First-principles data

Cd5Te4S in R3m | r2SCAN+rVV10 | isochoric specific heat at 298 K 0.219 J/(g K)
ZnMgTe2 in P-4m2, #115 | r2SCAN+rVV10 | isochoric specific heat at 298 K 0.275 J/(g K)
C2H4O2 in Pna21, #33 | r2SCAN+rVV10 | isochoric specific heat at 298 K 1.30 J/(g K)
monoclinic lanthanum scandium borate in C2/c, #15 | r²SCAN | isochoric specific heat at 298 K 0.625 J/(g K)